Computed values

Sr2YN2 (P-3m1) by r2SCAN+rVV10 => net magnetic moment μ 0.00 μ_B/atom
F6 In1 La1 (C2, No. 5) by r2SCAN meta-GGA => calculated band gap 5.36 eV
Ba3Ge3H2 (C2/m) by r2SCAN+rVV10 => formation energy per atom -0.65 eV/atom
chromium monosulfide (P4_2/mmc, No. 131) by r2SCAN+rVV10 => formation energy per atom -0.77 eV/atom [experimental value: CrS (phase not stated): formation enthalpy = -37.2 kcal/mol, or -0.807 eV/atom (298 K)]